Simulation summary

Calculations on Al4 Au3 Si2 Th2 (space group Cmmm) with r2SCAN meta-GGA yield a ρ of 9.36 g cm⁻³, an energy above the convex hull of competing phases of -33 meV per atom, an E_coh of 4.90 eV per atom and a DOS(EF) of 0.22 per eV per atom.

Calculations on amorphous As38Si29Se33 with r2SCAN+rVV10 (remark: a learned potential made the glass) yield a mass density of 3.80 g cm⁻³.

Calculations on Co4 Mo1 Zr1 (space group F-43m) with r2SCAN meta-GGA yield a ρ of 9.334 g cm⁻³, an average distance from each atom to its closest neighbor of 2.504 Å, a lattice parameter a of 6.701 Å and an average distance from the Zr site to its 16 nearest neighbors of 2.809 Å.

Calculations on In2 O5 Sn1 (space group P-1) (spin-paired calculation) with r2SCAN+rVV10 yield a ρ of 7.13 g cm⁻³ and an E_coh of 4.76 eV per atom.